First-principles data

Compound  Space group  Functional  Result
Rb2ICl  Amm2  r2SCAN  cell volume (24 atoms) 1035 Å³
NbPd₄Pt₂  P1  r2SCAN  cell volume 215.7 Å³; number of atoms in the cell 14
Pt₅Sn₂  P4/mmm  PBEsol  cell volume (7 atoms) 121.2 Å³
Zr₄C₂NO  P2/m  SevenNet-l3i5 (machine-learned potential)  cell volume (Z = 1) 102.0 Å³
PAt₃  R3̄  rev-vdW-DF2  cell volume (hexagonal axes) 901.6 Å³; number of atoms in the cell 24; volume per atom 37.57 Å³
Li2Te  P4/nmm  SevenNet-l3i5 (machine-learned potential)  cell volume (6 atoms) 129.5 Å³; volume per atom 21.59 Å³
rock-salt PbTe  Fm-3m  PBEsol  cell volume 267.4 Å³; number of formula units Z 4
D022 tantalum trialuminide  I4/mmm  rSCAN  cell volume 125.0 Å³; number of formula units Z 2
Ti6GeN  R-3m  r2SCAN  cell volume (hexagonal axes, Z = 3) 364.8 Å³
CsCl-type TiCo  -  PBE  cell volume (Z = 1) 26.49 Å³
TiSn2S6  C2/m  PBE+D3(BJ)  cell volume 382.7 Å³; number of atoms in the cell 18
CaNb2Ir2  I4/mmm  r2SCAN  cell volume (10 atoms) 206.0 Å³